First-principles data

We ran r2SCAN+rVV10 on RbTaPdAs₂ (I4̄m2, tetragonal) and found that its unit cell volume is 242.8 Å³ and its number of atoms in the cell is 10. When zinc oxide (P3m1, trigonal) is calculated with HSE06, the volume of the unit cell is 238.7 Å³ and the number of atoms in the cell is 20. When CsPb₂PuO₆ (R3, rhombohedral) is calculated with r²SCAN, the unit cell volume (hexagonal axes) is 602.4 Å³ and the number of formula units Z is 3. We ran r²SCAN on RbKSe6At2 (R3) and found that its conventional cell volume (hexagonal axes, 30 atoms) is 1390 Å³. When Sn₂Si₄C₃Ge₃ (P3m1, trigonal) is calculated with LDA, the conventional cell volume is 199.6 Å³, the number of atoms in the cell is 12 and the volume per atom is 16.63 Å³. We ran r²SCAN on Co₈NiGe (Cmmm, orthorhombic) and found that its volume of the unit cell is 220.8 Å³ and its number of atoms in the cell is 20. When GeSbSe3 (R-3) is calculated with rVV10, the volume of the conventional unit cell (hexagonal axes, Z = 6) is 830.0 Å³. We ran r2SCAN+rVV10 on Mn₂GeTaSe₆ (R3̄m, rhombohedral) and found that its cell volume (hexagonal axes, Z = 3) is 656.7 Å³. We ran AM05 on ordered MgTe₀.₅S₀.₅ (P4̄m2, tetragonal) and found that its cell volume is 111.3 Å³, its number of atoms in the cell is 4 and its volume per atom is 27.83 Å³. We ran r2SCANh on chromium(II) sulfide (P4/nmm, tetragonal) and found that its cell volume is 81.56 Å³ and its number of formula units Z is 2. We ran r²SCAN on YIrC₂ (Amm2, orthorhombic) and found that its volume of the unit cell (Z = 2) is 108.5 Å³. When Sr₈AuN₄ (R3̄m, rhombohedral) is calculated with PBEsol, the unit-cell volume (hexagonal axes, Z = 3) is 1080 Å³. We ran OFR2 on Ti₄InC₂P (P6̄m2, hexagonal) and found that its conventional cell volume is 109.5 Å³ and its number of atoms in the cell is 8. We ran GFN1-xTB (tight binding) on wurtzite gallium nitride (P6₃mc, hexagonal) and found that its volume of the conventional unit cell is 51.83 Å³, its number of formula units Z is 2 and its volume per atom is 12.96 Å³. When CdMnFe₄O₈ (F4̄3m, cubic) is calculated with PBE+U, the volume of the conventional unit cell is 666.4 Å³ and the number of atoms in the cell is 56. When VNi₃ (P6₃/mmc, hexagonal) is calculated with MEAM (force field), the unit cell volume (Z = 2) is 95.35 Å³ and the volume per atom is 11.92 Å³.